{"compound": "(100)-oriented SrCuGa₂Al surface", "space_group": "I-4m2, tetragonal", "system": "6.3 Å film", "method": "r2SCAN+SOC", "surface energy σ [J/m^2]": 1.05}
{"compound": "(011)-oriented LiNbB₄ surface", "space_group": "Immm, orthorhombic", "method": "PBEsol", "surface energy σ [J/m^2]": 2.18}
{"compound": "(110)-oriented Ce₂Si₇ surface", "space_group": "Cmmm, orthorhombic", "system": "5.7 Å film", "method": "r2SCAN", "surface energy σ [J/m^2]": 1.07}
{"compound": "(001)-oriented PdSiSe₃ surface", "space_group": "C2/m, monoclinic", "system": "outermost layer Se, subsurface Si", "method": "r2SCAN+rVV10", "surface energy σ [J/m^2]": 0.16}
{"compound": "(0001)-oriented Na₆LiSc₁₄As₇S₁₄ surface", "space_group": "R3, rhombohedral", "method": "r2SCAN+rVV10", "remark": "may be polar", "surface energy σ [J/m^2]": 0.69}
{"compound": "(1-10)-oriented Y₃CuO₆ surface", "space_group": "P-1, triclinic", "system": "outermost layer O, subsurface O and O", "method": "r2SCAN", "surface energy σ [J/m^2]": 0.96}
{"compound": "(111)-oriented B2 PdAl surface", "space_group": "Pm-3m, cubic", "system": "outermost layer half a plane of Pd, subsurface Al", "method": "r2SCAN", "surface energy σ [J/m^2]": 1.56}
{"compound": "Hf2CrRh", "space_group": "P4/mmm", "system": "(110) surface, 4.5 Å film", "method": "r2SCAN", "surface energy σ [J/m^2]": 1.84}
{"compound": "(100)-oriented Ca₂CuFeO₃S surface", "space_group": "P4/nmm, tetragonal", "system": "outermost layer Ca₂CuFeO₃S, subsurface Ca₂CuFeO₃S", "method": "r2SCAN", "surface energy σ [J/m^2]": 0.95}
{"compound": "(010)-oriented beta-lutetium disilicate surface", "system": "outermost layer Lu, subsurface 2 O", "method": "r2SCAN", "surface energy σ [J/m^2]": 1.54}
{"compound": "(001)-oriented Pt₄B₃ surface", "space_group": "C2/c, monoclinic", "system": "outermost layer half a plane of B, subsurface Pt", "method": "r2SCAN", "surface energy σ [J/m^2]": 1.45}
{"compound": "(11-20)-oriented AuAg₄In surface", "space_group": "P3m1, trigonal", "system": "5.9 Å film", "method": "PBEsol", "surface energy σ [J/m^2]": 0.92}
{"compound": "(110)-oriented AuCu₄ surface", "space_group": "I4/m, tetragonal", "system": "12.4 Å film", "method": "r2SCAN+SOC", "remark": "doubtful: it includes the strain energy of another functional's geometry", "surface energy σ [J/m^2]": 1.72, "experimental value": "Cu0.8Au0.2 (alloy): mean surface energy = 1.16 J/m² (1123 K)"}
{"compound": "(30-1)-oriented CuZn₂InTe₂Se₂ surface", "space_group": "C2, monoclinic", "method": "r2SCAN+rVV10", "surface energy σ [J/m^2]": 0.52}
{"compound": "BaNi2Ge2", "space_group": "I4/mmm", "system": "(110) surface, ending in half a plane of BaGe2 over 2 Ni", "method": "r2SCAN", "surface energy σ [J/m^2]": 1.10}
{"compound": "(10-14)-oriented LiNbO3-type lead nickelate surface", "method": "r2SCAN", "surface energy σ [J/m^2]": 1.08}
{"compound": "(001)-oriented potassium tetrafluoroargentate surface", "space_group": "I4/mcm, tetragonal", "system": "outermost layer half a plane of Ag, subsurface 2 F", "method": "r2SCAN", "surface energy σ [J/m^2]": 0.41}
{"compound": "(111)-oriented Co₂RuGa surface", "space_group": "Fm-3m, cubic", "method": "r2SCAN", "surface energy σ [J/m^2]": 2.30}
{"compound": "(010)-oriented NaBH₃ surface", "space_group": "P-1, triclinic", "system": "12.7 Å film", "method": "PBEsol", "surface energy σ [J/m^2]": 0.23}
{"compound": "(112)-oriented Ta₂Co₂GaSb surface", "space_group": "I-42d, tetragonal", "system": "no spin", "method": "r2SCAN+rVV10", "remark": "may be polar", "surface energy σ [J/m^2]": 2.54}
{"compound": "Pb4TiO10", "space_group": "P-1", "system": "(112) surface", "method": "r2SCAN", "surface energy σ [J/m^2]": 0.80}
{"compound": "(11-20)-oriented HfMnAs₂ surface", "space_group": "P3m1, trigonal", "method": "r2SCAN", "surface energy σ [J/m^2]": 0.89}
{"compound": "(311)-oriented La₅B₂N₆ surface", "space_group": "C2/m, monoclinic", "method": "r2SCAN", "surface energy σ [J/m^2]": 0.98}
{"compound": "(110)-oriented Ca₂SnGe₂ surface", "space_group": "P4/mbm, tetragonal", "method": "r2SCAN", "surface energy σ [J/m^2]": 0.65}
{"compound": "(0001)-oriented LiBiGe₃Te₅ surface", "space_group": "R3m, rhombohedral", "method": "r2SCAN", "surface energy σ [J/m^2]": 0.28}
{"compound": "(10-2)-oriented Zn₃Mo₂O₉ surface", "space_group": "P2₁/m, monoclinic", "method": "r2SCAN+rVV10", "surface energy σ [J/m^2]": 0.59}
{"compound": "(011)-oriented Ni₃Fe₂CrO₇F surface", "space_group": "Imma, orthorhombic", "method": "r2SCAN+U", "surface energy σ [J/m^2]": 1.61}
{"compound": "(010)-oriented antimony(III,V) oxide surface", "space_group": "Pnna, orthorhombic", "method": "r2SCAN", "remark": "may be polar", "surface energy σ [J/m^2]": 1.28}
{"compound": "(010)-oriented SrCa₃Ge₂ surface", "space_group": "Pmc2₁, orthorhombic", "system": "9.0 Å film", "method": "PET-OMat-S (machine-learned potential)", "surface energy σ [J/m^2]": 0.52}
{"compound": "(10-1)-oriented PbLa₇GaAl₇O₂₄ surface", "space_group": "P1, triclinic", "method": "r2SCAN", "surface energy σ [J/m^2]": 1.50}
{"compound": "Y5ZrN6", "space_group": "C2/m", "system": "(10-1) surface, ending in N over Y5ZrN4", "method": "r2SCAN", "surface energy σ [J/m^2]": 1.21}
{"compound": "(101)-oriented potassium trithiostannate surface", "space_group": "P-1, triclinic", "method": "r2SCAN", "surface energy σ [J/m^2]": 0.16}